First-principles data

| Formula | Space group | Method | Result |
|---|---|---|---|
| V2B2N2(BF4)F3 | P312 | r2SCAN+U+rVV10 | cell volume 360.6 Å³; number of formula units Z 2 |
| Pt2Co | I41/amd, No. 141 | r2SCAN meta-GGA | unit cell volume 340.3 Å³; number of atoms in the cell 24 |
| Sn2BaTe3 | P-3m1, No. 164 | r2SCAN meta-GGA | unit-cell volume (6 atoms) 217.8 Å³; volume per atom 36.29 Å³ |
| Ir2SiGe3 | Pm | r2SCAN meta-GGA | volume of the conventional unit cell (6 atoms) 100.5 Å³; volume per atom 16.74 Å³ |